DFT results

* Mo2AlRh in No. 139: HSE06 volume 14.5 Å³/atom